Computed values

With HISS+SOC, we obtain for orthorhombic MgHfTiAg (Cmm2, no. 35) a volume of the unit cell of 155.5 Å³, a number of formula units Z of 2 and a volume per atom of 19.44 Å³.